Computed values

[r2SCAN] Mg2N2Zn (C2/m): isochoric heat capacity (50 K) = 12.5 J/(mol K), isochoric heat capacity (100 K) = 37.0 J/(mol K), isochoric heat capacity (200 K) = 74.5 J/(mol K), isochoric heat capacity (298 K) = 95.0 J/(mol K), isochoric heat capacity (600 K) = 115.5 J/(mol K), isochoric heat capacity (1000 K) = 121.5 J/(mol K)
[r²SCAN+rVV10] potassium metathiosilicate (K2SiS3) (C2/m): isochoric heat capacity (50 K) = 47.4 J/(mol K), isochoric heat capacity (100 K) = 87.0 J/(mol K), isochoric heat capacity (200 K) = 120.0 J/(mol K), isochoric heat capacity (298 K) = 133.2 J/(mol K), isochoric heat capacity (600 K) = 144.6 J/(mol K), isochoric heat capacity (1000 K) = 147.6 J/(mol K)